Simulation summary

| formula | symmetry | theory | effective hole mass parallel to b [m0] | m* of holes at 2° from the a-axis [m0] |
|---|---|---|---|---|
| Ba1 H3 N3 Na1 O6 P3 | C2/m, monoclinic | DFT-r2SCAN | 2.0 | 2.4 |